DFT results

formula, symmetry, case, measured, theory, remark, result
C14H14CdN4O4, "Iba2, no. 45", -, -, r2SCAN+rVV10 shifted to the HSE06 gap, -, long-wavelength refractive index 1.85; clamped-ion dielectric permittivity ε(∞) 3.41; 589 nm refractive index 1.93; long-wavelength birefringence 0.464; 589 nm birefringence 0.573; Abbe number (ν_d) 13
Mo2CoNiSi2, "R3m, no. 160", "(11-20) surface, t_film = 3.9 Å", -, r2SCAN+rVV10, -, calculated band gap E_g 0.0 eV
BaSrAgBi, F-43m, on the lattice of BaCaAgBi, -, HSE06 hybrid DFT, -, calculated minimum direct band gap 0.781 eV
AuSiP, "R3m, no. 160", -, -, HSE06 hybrid DFT, -, calculated min. direct gap 1.64 eV; calculated band gap including spin-orbit coupling 1.34 eV
3C-SiC, F-43m, Mn on Si's site, -, r2SCAN with HSE06 band edges, -, N_unpaired (q = +1) 2; N_unpaired (q = 0) 3; N_unpaired (q = -1) 4
VSn2PtSe8, "P-3m1, no. 164", -, -, rev-vdW-DF2, -, electronic DOS in a window of about ±0.4 eV centered on the Fermi energy 0.378 states/eV per atom; spin polarization near the Fermi level 53.04 %; largest local spin magnetic moment μ_spin 1.444 Bohr magnetons
La2SiC, "P1, no. 1", -, -, r2SCAN meta-GGA, -, ρλ along the worst axis 88.1 ×10⁻¹⁶ Ω m²
ScPt2Zn, "I4/mmm, no. 139", -1.5% uniaxial deformation along [100], -, HSE06 hybrid DFT, -, calculated band gap E_g 0.0 eV
CsLiUF8, "I-4, no. 82", -, -, r2SCAN shifted to the HSE06 gap + spin-orbit coupling, -, long-wavelength refractive index 1.58; clamped-ion dielectric permittivity ε(∞) 2.51; 589 nm refractive index 1.62; long-wavelength birefringence 0.037; 589 nm birefringence 0.040; Abbe number (ν_d) 23
Fe2Co5SiB2, "P4/mbm, no. 127", -, -, r2SCAN meta-GGA, -, per-atom electron population of the occupied B(2p) states 2.8; DOS-weighted average of E − E_F over occupied B 2p states -5.01 eV
SrAu2Sn, "P63/mmc, no. 194", -, -, r2SCAN meta-GGA, -, N(E_F) 0.42 per eV per atom
monoclinic HfO2, "P21/c, no. 14", Li_i-Ca_Hf complex, -, r2SCAN meta-GGA, at or just beyond a band edge in HSE06, (-/2-) defect level above the top of the valence band 4.90 eV
Pb4Ga4GeS12, P-421c, -, "density 5.281 g/cm³ (tetragonal, calculated from X-ray cell)", r2SCAN meta-GGA, -, shear modulus of elasticity 16.5 GPa; Young's modulus 41.6 GPa; Poisson ratio 0.26; density 5.12 g/cm³; K 28.3 GPa; universal anisotropy 0.45
Ga2TeS2, I41md, N on S's site, -, r2SCAN+rVV10 with HSE06 band edges, further charges may be stable, "ZPL position for electron capture by a center of charge 0 2.18 eV; lattice relaxation energy for electron capture by the 0 charge state 0.53 eV; mean phonon energy E_ph for capture of an electron by the 0 charge state 35 meV; Huang–Rhys factor S (lower bound, electron capture, q = 0) 15.2; configuration-coordinate crossing-point barrier for electron capture by the 0 charge state 1.27 eV; emission peak energy for radiative electron capture in charge state 0 1.64 eV"
ScNi4Ga, "F-43m, no. 216", -, -, r2SCAN meta-GGA, -, principal component of the electric field gradient at the scandium site 0.00 ×10²¹ V/m²; principal component of the electric field gradient at the nickel site -4.28 ×10²¹ V/m²; Ni quadrupolar asymmetry parameter η_Q 0.00; Ni quadrupolar coupling magnitude 16.8 MHz; highest-frequency Ni NQR line 8.38 MHz; principal component of the electric field gradient at the gallium site 0.00 ×10²¹ V/m²
Na2SrCdAs2, "Pmc21, no. 26", -, -, r2SCAN+rVV10, -, average volume per atom 25 A^3/atom
Ca8P5Br, "I-4, no. 82", -, -, r2SCAN meta-GGA, -, density-of-states mass of conduction electrons 5.2 m_e; effective conduction band density of states (300 K) 3e+20 per cm³; splitting between the lowest and second-lowest conduction bands 0.01 eV; effective mass of a hole (m*_h) 0.79 m_e; valence band DOS mass 1.2 m_e; N_v at 300 K 3.5e+19 per cm³
RuCo2PdNi4, Pmmm, -, -, DFT (PBEsol), -, density 10.25 g/cm³; mean nearest-neighbour distance 2.487 Å; unit-cell parameter a 3.538 Å; b-axis lattice constant 3.625 Å; c-axis length 7.074 Å; average of the 12 shortest interatomic distances from the Ru site 2.503 Å
SrIrAl3, Imma, -, -, r2SCAN meta-GGA, -, heat of formation -0.6 eV/atom
LaAgMg3In2, "P-4m2, no. 115", -, -, HSEsol, -, longitudinal sound velocity v_l (polycrystalline) 4.340 km s⁻¹; v_t (polycrystal) 2.585 km s⁻¹; Debye temperature (elastic) 293.5 K
BaIr3B2, P6/mmm, -, -, DFT-LDA, -, lowest zone-center optical phonon frequency (negative if imaginary) 88.30 1/cm
Ca5Y3S8, R-3m, -, -, r2SCAN meta-GGA, -, shear modulus of elasticity 50.5 GPa; Young's modulus 123 GPa; Poisson ratio 0.22; density 3.40 g/cm³; K 74.2 GPa; universal anisotropy 0.61
W2Ru5ZnB2, "P4/mbm, no. 127", -, -, r2SCAN meta-GGA, -, L* 78; redness (a*) 0.00; b* value -1; chroma (C*_ab) 1
Ba6AuAs2P, "P21/c, no. 14", -, -, r2SCAN+rVV10, -, per-atom electron population of the occupied As(4p) states 4.9; centroid of the occupied As 4p PDOS (E_VBM = 0) -1.84 eV; per-atom electron population of the occupied P(3p) states 5.0; centroid of the occupied P 3p PDOS (E_VBM = 0) -2.02 eV